Task: estimate the r²SCAN+U result for LiPbCeBr6 (P-31c, no. 163).
Answer: absolute value of the spin moment μ_S at the Ce site (SOC included) 1.00 μB and net spin moment with SOC 0.99 μB per formula unit